DFT (r2SCAN) run on Y12Ni6Sb (Im-3) finished: mean local plus induced spin moment per Ni atom = 0.19 μB
r²SCAN+U run on spinel cadmium chromite finished: mean local plus induced spin moment per Cr atom = 3 μB
DFT (r2SCAN) run on monoclinic Ca2MnN2 (calcium manganese nitride) (#12) finished: mean local plus induced spin moment per Mn atom = 2.3 μB
DFT (r2SCAN) run on cubic Co3CrS4 (cobalt chromium sulfide) (#215) finished: mean local plus induced spin moment per Co atom = 2.17 μB, mean local plus induced spin moment per Cr atom = 1.93 μB
DFT (r2SCAN) run on tetragonal intermetallic NiRh4Pd (#123) finished: mean local plus induced spin moment per Ni atom = 0.88 μB
r²SCAN+U run on monoclinic MgMnAu2O6 (magnesium manganese gold oxide) (#15) finished: mean local plus induced spin moment per Mn atom = 3 μB